Computed values

According to r2SCAN, InPtIrSc in I-4m2 has an unscreened free-electron (Drude) plasma energy of 5.32 eV, an unscreened plasma energy (minimum over polarisation directions) of 2.82 eV, a lowest plasmon frequency of 13.33 eV, a percentage of solar radiation absorbed by an opaque slab of 42 %, a visible light transmission (VLT) through a 10 nm film of 23 % and a width of the hyperbolic frequency range of 0.00 eV.
At the r2SCAN level, Ga3Ca2Ge in Pmm2 shows an unscreened free-electron (Drude) plasma energy of 3.51 eV, an unscreened plasma energy (minimum over polarisation directions) of 3.25 eV, a lowest plasmon frequency of 13.46 eV, an interband absorption edge of 0.62 eV, a percentage of solar radiation absorbed by an opaque slab of 56 % and a visible light transmission (VLT) through a 10 nm film of 17 %.
At the r2SCAN level, GaInZnPd in I4mm shows an unscreened free-electron (Drude) plasma energy of 7.11 eV, a lowest plasmon frequency of 12.65 eV, a −Re(ε)/Im(ε) at a wavelength of 633 nm of 0.61, a percentage of solar radiation absorbed by an opaque slab of 27 %, a visible light transmission (VLT) through a 10 nm film of 21 % and a width of the hyperbolic frequency range of 0.00 eV.
At the r2SCAN+rVV10 level, BiSr2Se4 in Pbam shows an unscreened free-electron (Drude) plasma energy of 2.02 eV, an unscreened plasma energy (minimum over polarisation directions) of 1.51 eV, a lowest plasmon frequency of 15.04 eV, a percentage of solar radiation absorbed by an opaque slab of 73 %, a visible light transmission (VLT) through a 10 nm film of 77 % and a width of the hyperbolic frequency range of 0.00 eV.
At the r2SCAN level, MgNi3Al9 in C2/m shows an unscreened free-electron (Drude) plasma energy of 4.29 eV, an unscreened plasma energy (minimum over polarisation directions) of 4.17 eV, a lowest plasmon frequency of 16.89 eV, a −Re(ε)/Im(ε) at a wavelength of 633 nm of 0.31, a percentage of solar radiation absorbed by an opaque slab of 31 % and a visible light transmission (VLT) through a 10 nm film of 14 %.
According to r2SCAN+rVV10, InCu2BaSe4 in I-42m has an unscreened free-electron (Drude) plasma energy of 2.05 eV, an unscreened plasma energy (minimum over polarisation directions) of 1.12 eV, a lowest plasmon frequency of 0.90 eV, a width of the transparency window above the plasmon of 0.00 eV, a percentage of solar radiation absorbed by an opaque slab of 73 % and a visible light transmission (VLT) through a 10 nm film of 60 %.
According to r2SCAN, Ni2LaSi in Cmcm has an unscreened free-electron (Drude) plasma energy of 3.96 eV, an unscreened plasma energy (minimum over polarisation directions) of 3.17 eV, a lowest plasmon frequency of 13.61 eV, a −Re(ε)/Im(ε) at a wavelength of 633 nm of 0.06, a percentage of solar radiation absorbed by an opaque slab of 42 % and a visible light transmission (VLT) through a 10 nm film of 26 %.
At the r2SCAN level, Ir2CoLuB2 in Cmmm shows an unscreened free-electron (Drude) plasma energy of 3.59 eV, an unscreened plasma energy (minimum over polarisation directions) of 2.46 eV, a lowest plasmon frequency of 22.20 eV, a percentage of solar radiation absorbed by an opaque slab of 45 %, a visible light transmission (VLT) through a 10 nm film of 23 % and a width of the hyperbolic frequency range of 0.00 eV.